Ga5Pd2Sr [Immm, #71] was studied in r2SCAN meta-GGA, where its conventional cell volume (Z = 2) equals 300.5 Å³.

tetragonal LuLiF4 was studied in DFT (PBEsol), where its volume of the conventional unit cell equals 275.5 Å³, its number of formula units Z equals 4 and its volume per atom equals 11.48 Å³.

Within r²SCAN+rVV10, (NH4)6Sb4(SO4)3F12 [P3] is found to have a volume of the conventional unit cell of 1812 Å³ and a number of formula units Z of 3.

Within r2SCAN meta-GGA, GaNi6Zr2 [P-3m1, #164] is found to have a unit-cell volume (9 atoms) of 119.6 Å³.

GeSi2C3 [Cmc2_1, #36] was studied in r2SCAN meta-GGA, where its volume of the conventional unit cell equals 260.2 Å³, its number of atoms in the cell equals 24 and its volume per atom equals 10.84 Å³.

Bi2PbO4 [Pcc2, #27] was studied in optB86b-vdW, where its volume of the unit cell equals 1018 Å³ and its number of atoms in the cell equals 56.

Within HSE06 hybrid DFT, PbSc2SnO6 [R3] is found to have a volume of the unit cell (hexagonal axes) of 390.3 Å³, a number of formula units Z of 3 and a volume per atom of 13.01 Å³.

Within DFT (PBEsol), Au5Sr [P6/mmm, #191] (remark: doubtful) is found to have a volume of the unit cell (Z = 1) of 124.0 Å³ and a volume per atom of 20.66 Å³.